Calculated properties

SrMo3O6(PO4)2 [P21/m], at 300 K
functional: r²SCAN+U
phonon thermal conductivity along the a axis: 1.2 W/(m·K)

CsZnAlF6 [Imma]
functional: r²SCAN
volume: 14.4 Å3/atom